{"compound": "PdS2O7", "space_group": "P21/c", "method": "r2SCAN", "net magnetic moment μ [μ_B/atom]": 0.00}
{"compound": "C₄H₄BrCuO₄PS", "space_group": "#14", "method": "r2SCAN+rVV10", "net magnetic moment μ [μ_B/atom]": 0.00}
{"compound": "rock-salt lead(II) selenide", "method": "r2SCAN+rVV10", "net magnetic moment μ [μ_B/atom]": 0.00}
{"compound": "C6H10CuN2O6S", "space_group": "P-1", "method": "r2SCAN+rVV10", "net magnetic moment μ [μ_B/atom]": 0.00}